Calculated properties

Q: What does r²SCAN give for Na2CuH3 [Cmce, orthorhombic]?
A: The energy above the convex hull is 0.0 meV per atom, the atomisation energy per atom is 2.40 eV atom⁻¹ and the density is 2.62 g/cm3.

Q: What does r²SCAN+rVV10 give for NbPS6 [I41/acd, tetragonal]?
A: The energy above the convex hull is 1 meV per atom, the atomisation energy per atom is 4.21 eV atom⁻¹ and the density is 2.50 g/cm3.

Q: What does r²SCAN+U give for Ag3FeF7 [Cm, monoclinic]?
A: The energy above the convex hull is 33 meV per atom and the density is 5.65 g/cm3.

Q: What does r²SCAN give for AgVO3 [Cmcm, orthorhombic]?
A: The energy above the convex hull is 61 meV per atom, the atomisation energy per atom is 5.01 eV atom⁻¹ and the density is 4.14 g/cm3.
Experiment gives AgVO3 (orthorhombic) a density of 5200 kg/m³.

Q: What does r²SCAN+rVV10 give for Fr5KH6 [C2/m, monoclinic]?
A: The energy above the convex hull is 13 meV per atom, the density is 5.18 g/cm3 and the formation energy E_f calculated with spin–orbit coupling (SOC) is -0.232 eV atom⁻¹.

Q: What does r²SCAN give for half-Heusler YNiBi?
A: The energy above the convex hull is 0.0 meV per atom, the atomisation energy per atom is 4.44 eV atom⁻¹, the density is 8.83 g/cm3 and the formation energy E_f calculated with spin–orbit coupling (SOC) is -0.717 eV atom⁻¹.

Q: What does r²SCAN+rVV10 give for K10Po4Se [I4/m]?
A: The energy above the convex hull is 11 meV per atom, the atomisation energy per atom is 2.55 eV atom⁻¹, the density is 3.19 g/cm3 and the formation energy E_f calculated with spin–orbit coupling (SOC) is -1.049 eV atom⁻¹.

Task: estimate the r²SCAN result for TlGdMo2O8 [P-3m1, trigonal].
Answer: energy above the convex hull 39 meV per atom, atomisation energy per atom 5.73 eV atom⁻¹, density 4.76 g/cm3 and formation energy E_f calculated with spin–orbit coupling (SOC) -2.372 eV atom⁻¹

Q: What does r²SCAN give for HfSnO4 [I41/a, tetragonal]?
A: The energy above the convex hull is 88 meV per atom, the atomisation energy per atom is 6.25 eV atom⁻¹, the density is 8.83 g/cm3 and the formation energy E_f calculated with spin–orbit coupling (SOC) is -2.741 eV atom⁻¹.

Task: estimate the r²SCAN result for barite-type PbSO4.
Answer: energy above the convex hull 0.0 meV per atom, atomisation energy per atom 4.44 eV atom⁻¹, density 6.30 g/cm3 and formation energy E_f calculated with spin–orbit coupling (SOC) -1.522 eV atom⁻¹
Experimentally, it has a cohesive energy of 2390.4 kJ/mol (standard enthalpy of atomisation at 298 K), a density of 6.2 g/cm³ (anglesite) and a formation enthalpy of -917.5 kJ/mol (298 K).

Q: What does r²SCAN+rVV10 give for CeOI2 [R3m]?
A: The energy above the convex hull is 30 meV per atom, the atomisation energy per atom is 4.74 eV atom⁻¹, the density is 6.24 g/cm3 and the formation energy E_f calculated with spin–orbit coupling (SOC) is -2.218 eV atom⁻¹.

Q: What does r²SCAN+rVV10 give for Tl4Ac3ScS8 [R-3m, rhombohedral]?
A: The energy above the convex hull is 85 meV per atom, the atomisation energy per atom is 4.75 eV atom⁻¹, the density is 6.47 g/cm3 and the formation energy E_f calculated with spin–orbit coupling (SOC) is -1.603 eV atom⁻¹.

Task: estimate the r²SCAN+rVV10 result for C4H10HgS2 [C2/c, monoclinic].
Answer: energy above the convex hull 56 meV per atom, atomisation energy per atom 3.76 eV atom⁻¹, density 3.02 g/cm3 and formation energy E_f calculated with spin–orbit coupling (SOC) -0.163 eV atom⁻¹

Q: What does r²SCAN+rVV10 give for Rb3FeSe4 [C2]?
A: The energy above the convex hull is 67 meV per atom, the atomisation energy per atom is 3.24 eV atom⁻¹ and the density is 3.97 g/cm3.

Q: What does r²SCAN+rVV10 give for K2EuMgSb2 [Pmc21, orthorhombic]?
A: The energy above the convex hull is 1 meV per atom, the atomisation energy per atom is 2.79 eV atom⁻¹, the density is 4.25 g/cm3 and the formation energy E_f calculated with spin–orbit coupling (SOC) is -0.844 eV atom⁻¹.

Q: What does r²SCAN give for KTb(SeO4)2 [P-3, trigonal] (remark: 4f levels left out)?
A: The energy above the convex hull is 0.0 meV per atom and the density is 3.94 g/cm3.

Q: What does r²SCAN+rVV10 give for K3Dy3US8 [R-3m, rhombohedral] (remark: 4f levels left out)?
A: The energy above the convex hull is 16 meV per atom, the density is 4.48 g/cm3 and the total magnetic moment μ_tot excluding 4f electrons is 0.00 μB per formula unit.

Task: estimate the r²SCAN result for Cs2SrMgF6 [P4/mmm, tetragonal].
Answer: energy above the convex hull 76 meV per atom, atomisation energy per atom 4.55 eV atom⁻¹ and density 4.46 g/cm3

Q: What does r²SCAN give for Ag2Hf(BO3)2 [C2/m, monoclinic]?
A: The energy above the convex hull is 41 meV per atom, the atomisation energy per atom is 6.00 eV atom⁻¹, the density is 6.58 g/cm3 and the formation energy E_f calculated with spin–orbit coupling (SOC) is -2.218 eV atom⁻¹.

Q: What does r²SCAN+rVV10 give for RbPb2LaCl8 [Pmmm, orthorhombic]?
A: The energy above the convex hull is 57 meV per atom, the atomisation energy per atom is 3.85 eV atom⁻¹, the density is 4.39 g/cm3 and the formation energy E_f calculated with spin–orbit coupling (SOC) is -1.978 eV atom⁻¹.

Q: What does r²SCAN+rVV10 give for KAgThCl6 [P-31c, trigonal]?
A: The energy above the convex hull is 63 meV per atom, the atomisation energy per atom is 4.10 eV atom⁻¹, the density is 3.51 g/cm3 and the formation energy E_f calculated with spin–orbit coupling (SOC) is -2.067 eV atom⁻¹.

Task: estimate the r²SCAN result for SrTi4N6 [Cmcm, orthorhombic].
Answer: energy above the convex hull 59 meV per atom, atomisation energy per atom 6.09 eV atom⁻¹ and density 4.98 g/cm3

Q: What does r²SCAN give for Th2Np2N7 [Fd-3m, cubic]?
A: The energy above the convex hull is 0.0 meV per atom, the atomisation energy per atom is 6.47 eV atom⁻¹, the density is 10.75 g/cm3 and the formation energy E_f calculated with spin–orbit coupling (SOC) is -1.604 eV atom⁻¹.

Task: estimate the r²SCAN result for Cu6SnO8 [Fm-3m, cubic].
Answer: energy above the convex hull 51 meV per atom, atomisation energy per atom 4.23 eV atom⁻¹, density 5.46 g/cm3 and formation energy E_f calculated with spin–orbit coupling (SOC) -0.938 eV atom⁻¹